1. Cs2HPO3 (space group Pnma, no. 62): DFT (r2SCAN) mean Bader basin volume (Cs) 36.4 Å³, mean Bader basin volume (H) 13.2 Å³, mean Bader basin volume (P) 3.8 Å³, mean Bader basin volume (O) 18.8 Å³
2. K2SO3 (space group P-3m1): DFT (r2SCAN) mean Bader basin volume (K) 19.7 Å³, mean Bader basin volume (S) 14.8 Å³, mean Bader basin volume (O) 17.4 Å³
3. EuGe2-type CaSi2 (space group P-3m1, no. 164): DFT (r2SCAN) mean Bader basin volume (Ca) 14.5 Å³, mean Bader basin volume (Si) 24.9 Å³
4. Ga2SrH2 (space group P-3m1, no. 164): DFT (r2SCAN) mean Bader basin volume (Sr) 18.5 Å³, mean Bader basin volume (Ga) 21.4 Å³, mean Bader basin volume (H) 8.5 Å³